{"formula": "Mg2GaVN4", "sg": "Pmn21", "xc": "r2SCAN", "elastic constant C44 [GPa]": 78.3, "elastic constant C55 [GPa]": 74.0, "elastic constant C66 [GPa]": 52.4}
{"formula": "orthorhombic YAu6In", "sg": "Pmm2", "xc": "r2SCAN", "elastic constant C44 [GPa]": 25.6, "elastic constant C55 [GPa]": 13.4, "elastic constant C66 [GPa]": 10.8}
{"formula": "ZrTaNb2Co2", "sg": "Fmm2", "xc": "r2SCAN", "elastic constant C11 [GPa]": 287, "elastic constant C12 [GPa]": 134, "elastic constant C13 [GPa]": 127, "elastic constant C22 [GPa]": 246, "elastic constant C23 [GPa]": 202, "elastic constant C33 [GPa]": 255}
{"formula": "orthorhombic ScHfAg", "sg": "Cmcm", "xc": "r2SCAN", "elastic constant C44 [GPa]": 19.8, "elastic constant C55 [GPa]": 39.5, "elastic constant C66 [GPa]": 47.1}